Calculated properties

Task: estimate the r²SCAN result for tetragonal Ce₂CrIrP₂O₂ (P-4m2, tetragonal).
Answer: total spin moment per formula unit 3.72 μB